DFT results

Crystal & Symmetry & Method & Result \\
\hline
monoclinic O8Si3Sr2 & No. 14 & r2SCAN0 & cell volume V 729.6 Å³; number of formula units Z 4; volume per atom 14.03 Å³ \\
MgLaSn & Fmmm & r2SCAN+SOC & cell volume V (Z = 8) 695.5 Å³ \\
rhombohedral Br6ScTi & No. 148 & GAM & unit-cell volume (hexagonal axes, Z = 3) 718.3 Å³ \\
hexagonal AuMg3Si2Y3 & No. 189 & PET-OMat-S (machine-learned potential) & cell volume V 196.1 Å³; number of atoms in the cell 9; volume per atom 21.79 Å³ \\